{"compound": "Cs2KInSb2", "space_group": "Ibam", "method": "DFT (PBE)", "magnetic moment per formula unit [μB]": 0.00}
{"compound": "CaCu₂O₄ (calcium copper oxide)", "space_group": "#88", "method": "r2SCAN+U", "total spin moment [μB/formula unit]": 0.00}
{"compound": "Ni₃Pd intermetallic", "space_group": "#12", "method": "DFT (PBE)", "net moment [μB/formula unit]": 2.40}
{"compound": "B3 zinc oxide", "method": "HSE06 hybrid DFT", "total magnetic moment per formula unit [μB]": 0.00}
{"compound": "Y6PdGe2", "space_group": "P-62m", "method": "r2SCAN meta-GGA", "total magnetic moment [μB per formula unit]": 3.03}
{"compound": "Zn2SbAs", "space_group": "P212121", "method": "r2SCAN+rVV10", "net magnetic moment [μB per formula unit]": 0.00}
{"compound": "TiAl₂ intermetallic", "space_group": "#194", "method": "r2SCAN meta-GGA", "total magnetic moment [μB/formula unit]": 0.00}
{"compound": "Cu23MgO24", "space_group": "P-1", "method": "r2SCAN+U", "total magnetic moment per formula unit [Bohr magnetons]": 0.00}
{"compound": "Li₂HgSeI₂", "space_group": "#36", "method": "r2SCAN+rVV10", "total magnetic moment per formula unit [Bohr magnetons]": 0.00}
{"compound": "FeIrZn4", "space_group": "C2/m", "method": "DFT (PBEsol)", "magnetic moment per formula unit [μB]": 0.00}
{"compound": "Ti₄AgIn₃ intermetallic", "space_group": "#139", "method": "r2SCAN meta-GGA", "magnetic moment per formula unit [μB]": 0.00}
{"compound": "PtSe (platinum selenide)", "space_group": "#131", "method": "r2SCAN meta-GGA", "total spin moment [μB/formula unit]": 0.00}
{"compound": "Al3VO6", "space_group": "C2", "method": "r2SCAN+U", "net magnetic moment [μB per formula unit]": 0.00}
{"compound": "BaAcMnS₄ (barium actinium manganese sulfide)", "space_group": "#63", "method": "r2SCAN meta-GGA", "net moment [μB/formula unit]": 4.00}
{"compound": "Be3H4F2", "space_group": "C2", "method": "r2SCAN meta-GGA", "magnetic moment [μB/formula unit]": 0.00}
{"compound": "BiAlB₂O₆", "space_group": "#15", "method": "r2SCAN meta-GGA", "magnetic moment [μB/formula unit]": 0.00}
{"compound": "Ni4FeS4", "space_group": "I-42m", "method": "r2SCAN meta-GGA", "net magnetic moment [μB per formula unit]": 0.1}
{"compound": "CaMnF₄ (calcium manganese fluoride)", "space_group": "#140", "method": "PBEsol+U", "remark": "other calculations of this phase find no net moment", "magnetic moment per formula unit [μB]": 5.00}
{"compound": "RbF₃ (rubidium fluoride)", "space_group": "#198", "method": "r2SCAN meta-GGA", "magnetic moment per formula unit [μB]": 0.00}
{"compound": "HfZr4TiSi4", "space_group": "P4/m", "method": "r2SCAN meta-GGA", "total magnetic moment per formula unit [Bohr magnetons]": 0.00}
{"compound": "Cu₂NiO₂ (copper nickel oxide)", "space_group": "#164", "method": "r2SCAN meta-GGA", "remark": "another spin order may be lower", "net moment [μB/formula unit]": 1.44}
{"compound": "Mg₂SiSe₄", "space_group": "#82", "method": "r2SCAN+rVV10", "net moment per formula unit [μB]": 0.00}
{"compound": "Pt₅InAs (platinum indium arsenide)", "space_group": "#123", "method": "r2SCAN meta-GGA", "magnetic moment per formula unit [μB]": 0.00}
{"compound": "RbFePuSe3", "space_group": "P21/m", "method": "r2SCAN+rVV10", "total magnetic moment [μB per formula unit]": 0.00}